First-principles data

At the DFT (r2SCAN) level, P on C's site next to interstitial N in 4H-SiC [P63mc] (remark: N_i can rearrange into a lower defect) shows a binding energy for P_C^+1 + N_i^+1 -> (P_C–N_i)^+2 (positive if bound) of -0.76 eV and a binding energy for P_C^+1 + N_i^-1 -> (P_C–N_i)^0 (positive if bound) of 0.56 eV.
At the hybrid DFT (HSE06) level, the (C_i + C_Si) complex in Si shows a binding energy for Fermi level at the valence band maximum (positive if bound) of 1.19 eV, a binding energy for Fermi level in the middle of the gap (positive if bound) of 1.52 eV, a binding energy for Fermi level at the conduction band minimum (positive if bound) of 1.42 eV and a binding energy for neutral defects (positive if bound) of 1.52 eV.
At the hybrid DFT (HSE06) level, N on As's site next to Si on Ga's site in zinc-blende GaAs [F-43m] shows a binding energy for Fermi level at the valence band maximum (positive if bound) of -0.10 eV, a binding energy for Fermi level in the middle of the gap (positive if bound) of -0.10 eV, a binding energy for Fermi level at the conduction band minimum (positive if bound) of 0.24 eV and a binding energy for neutral defects (positive if bound) of -0.02 eV.
At the DFT (r2SCAN) level, S on O's site next to interstitial O in α-quartz SiO2 [P3221] (remark: S_O–O_i(+2) has rearranged away from the named sites; the host may rearrange around S_O–O_i(+2)) shows a binding energy for S_O^+1 + O_i^+1 -> (S_O–O_i)^+2 (positive if bound) of 3.16 eV.
According to hybrid DFT (HSE06), the (B_Ga + Al_Ga) complex in GaN has a binding energy for Fermi level at the valence band maximum (positive if bound) of 0.02 eV, a binding energy for Fermi level in the middle of the gap (positive if bound) of -0.05 eV, a binding energy for Fermi level at the conduction band minimum (positive if bound) of -0.05 eV and a binding energy for neutral defects (positive if bound) of -0.05 eV.
At the hybrid DFT (HSE06) level, the (P_Si + P_Si) complex in β-Si3N4 [P63/m, no. 176] (remark: P_Si–P_Si(-6) may not be converged; some electrons of P_Si–P_Si(-6) may be the host's own; some electrons of P_Si(-3) may be the host's own) shows a binding energy for P_Si^-3 + P_Si^-3 -> (P_Si–P_Si)^-6 (positive if bound) of -1.69 eV.
According to hybrid DFT (HSE06), In on Zn's site next to a vacancy of Se in zinc-blende ZnSe [F-43m] has a binding energy for In_Zn^+1 + Vac_Se^+2 -> (In_Zn–Vac_Se)^+3 (positive if bound) of -1.16 eV, a binding energy for In_Zn^+1 + Vac_Se^0 -> (In_Zn–Vac_Se)^+1 (positive if bound) of 1.04 eV and a binding energy for In_Zn^+1 + Vac_Se^0 + 2 e⁻ -> (In_Zn–Vac_Se)^-1 (positive if bound) of 1.80 eV.
At the PBE0 level, the (Vac_O + La_Hf) complex in polar orthorhombic HfO2 [Pca21, no. 29] shows a binding energy for La_Hf^0 + Vac_O^+2 -> (La_Hf–Vac_O)^+2 (positive if bound) of 0.97 eV, a binding energy for La_Hf^-1 + Vac_O^+2 -> (La_Hf–Vac_O)^+1 (positive if bound) of 1.32 eV, a binding energy for La_Hf^-1 + Vac_O^+1 -> (La_Hf–Vac_O)^0 (positive if bound) of 1.10 eV, a binding energy for La_Hf^-1 + Vac_O^0 -> (La_Hf–Vac_O)^-1 (positive if bound) of 0.36 eV and a binding energy for La_Hf^-1 + Vac_O^-2 -> (La_Hf–Vac_O)^-3 (positive if bound) of 0.43 eV.
At the hybrid DFT (HSE06) level, the (Zn_Sn + Al_Sn) complex in tetragonal rutile SnO2 shows a binding energy for Fermi level at the conduction band minimum (positive if bound) of -0.71 eV.
According to PBE0, the (Ge_Y + Ca_Y) complex in cubic Y2O3 has a binding energy for Ca_Y^0 + Ge_Y^+1 -> (Ca_Y–Ge_Y)^+1 (positive if bound) of 0.79 eV, a binding energy for Ca_Y^-1 + Ge_Y^+1 -> (Ca_Y–Ge_Y)^0 (positive if bound) of 0.42 eV and a binding energy for Ca_Y^-1 + Ge_Y^-1 -> (Ca_Y–Ge_Y)^-2 (positive if bound) of -0.18 eV.
At the PBE0 level, Ge on Zr's site next to N on O's site in monoclinic ZrO2 [P21/c] (remark: the host may rearrange around N_O(+3)) shows a binding energy for Ge_Zr^0 + N_O^+3 -> (Ge_Zr–N_O)^+3 (positive if bound) of 2.26 eV.
According to DFT (r2SCAN), the (Zn_Al + F_O) complex in α-Al2O3 [R-3c, no. 167] has a binding energy for F_O^+1 + Zn_Al^0 -> (F_O–Zn_Al)^+1 (positive if bound) of 0.37 eV, a binding energy for F_O^+1 + Zn_Al^-1 -> (F_O–Zn_Al)^0 (positive if bound) of 0.86 eV and a binding energy for F_O^-1 + Zn_Al^-1 -> (F_O–Zn_Al)^-2 (positive if bound) of 1.00 eV.
At the DFT (r2SCAN) level, the (Mg_Hf + Mg_Hf) complex in ordered Hf0.5Zr0.5O2 [Pc, no. 7] (an ordered alloy) (remark: the host may rearrange around Mg_Hf–Mg_Hf(-2)) shows a binding energy for Mg_Hf^-1 + Mg_Hf^-1 -> (Mg_Hf–Mg_Hf)^-2 (positive if bound) of 0.91 eV.
According to PBE0, the (Vac_Al + F_O) complex in rhombohedral LaAlO3 [R-3c, no. 167] (remark: a level of F_O–v_Al may be missing) has a binding energy for F_O^+1 + Vac_Al^-3 -> (F_O–Vac_Al)^-2 (positive if bound) of 1.16 eV.
At the DFT (r2SCAN) level, a vacancy of Si next to interstitial H in ZrSiO4 [I41/amd] (remark: v_Si can rearrange into a lower defect) shows a binding energy for Vac_Si^-4 + H_i^+1 -> (Vac_Si–H_i)^-3 (positive if bound) of 3.64 eV.
At the hybrid DFT (HSE06) level, the (Al_Si + Al_Si) complex in zircon-type HfSiO4 (remark: the host may rearrange around Al_Si–Al_Si(+2)) shows a binding energy for Fermi level at the valence band maximum (positive if bound) of 0.91 eV.
At the hybrid DFT (HSE06) level, the (Vac_In + Si_In) complex in CuAu-I ordered In0.5Ga0.5As [P-4m2, no. 115] (an ordered alloy) (remark: v_In can rearrange into a lower defect) shows a binding energy for Fermi level at the valence band maximum (positive if bound) of 0.22 eV, a binding energy for Fermi level in the middle of the gap (positive if bound) of 0.44 eV, a binding energy for Fermi level at the conduction band minimum (positive if bound) of 0.74 eV and a binding energy for neutral defects (positive if bound) of 0.85 eV.
According to PBE0, the (Vac_B + C_N) complex in c-BN (remark: C_N–v_B(-3) may not be converged; C_N–v_B can rearrange into a lower defect) has a binding energy for C_N^-1 + Vac_B^-2 -> (C_N–Vac_B)^-3 (positive if bound) of -0.84 eV.
At the DFT (r2SCAN) level, the (Zn_Ga + Be_Ga) complex in β-Ga2O3 (remark: the host may rearrange around Be_Ga–Zn_Ga(+2)) shows a binding energy for Be_Ga^+1 + Zn_Ga^+1 -> (Be_Ga–Zn_Ga)^+2 (positive if bound) of -0.01 eV.
At the hybrid DFT (HSE06) level, Cl on O's site next to a vacancy of Zn in wurtzite ZnO [P63mc] shows a binding energy for Fermi level at the valence band maximum (positive if bound) of 0.96 eV, a binding energy for Fermi level in the middle of the gap (positive if bound) of 1.95 eV, a binding energy for Fermi level at the conduction band minimum (positive if bound) of 1.95 eV and a binding energy for neutral defects (positive if bound) of 3.42 eV.
At the hybrid DFT (HSE06) level, the (H_i + Vac_Sn) complex in α-SnO [P4/nmm, no. 129] shows a binding energy for Fermi level at the valence band maximum (positive if bound) of 1.70 eV, a binding energy for Fermi level in the middle of the gap (positive if bound) of 1.70 eV, a binding energy for Fermi level at the conduction band minimum (positive if bound) of 1.70 eV and a binding energy for neutral defects (positive if bound) of 2.31 eV.
At the hybrid DFT (HSE06) level, the (Vac_O + Y_Ge) complex in alpha-quartz GeO2 [P3121, no. 152] (remark: Y_Ge can rearrange into a lower defect) shows a binding energy for Fermi level in the middle of the gap (positive if bound) of 2.22 eV and a binding energy for neutral defects (positive if bound) of 2.19 eV.
At the DFT (r2SCAN) level, the (Zr_Al + Zn_Al) complex in AlN shows a binding energy for Zn_Al^0 + Zr_Al^+1 -> (Zn_Al–Zr_Al)^+1 (positive if bound) of 0.19 eV, a binding energy for Zn_Al^-1 + Zr_Al^+1 -> (Zn_Al–Zr_Al)^0 (positive if bound) of 0.66 eV and a binding energy for Zn_Al^-1 + Zr_Al^0 -> (Zn_Al–Zr_Al)^-1 (positive if bound) of 0.22 eV.
At the DFT (r2SCAN) level, the (Vac_In + Al_Ga) complex in InGaZnO4 [P2/m, no. 10] (an ordered alloy) (remark: Al_Ga–v_In(-2) can rearrange into a lower defect; Al_Ga–v_In can rearrange into a lower defect) shows a binding energy for Al_Ga^0 + Vac_In^-2 -> (Al_Ga–Vac_In)^-2 (positive if bound) of 0.00 eV.
According to DFT (r2SCAN), Ga on Sb's site next to Te on Sb's site in zinc-blende GaSb [F-43m] has a binding energy for Ga_Sb^-2 + Te_Sb^+1 -> (Ga_Sb–Te_Sb)^-1 (positive if bound) of 0.45 eV.